Simulation summary

Sr5As2 in C2/c
functional: r²SCAN+rVV10
cell volume V (28 atoms): 1023 Å³
volume per atom: 36.55 Å³

WTaSSe3 in P3m1, #156
functional: PBE+D3(BJ)
unit cell volume (6 atoms): 119.7 Å³
volume per atom: 19.94 Å³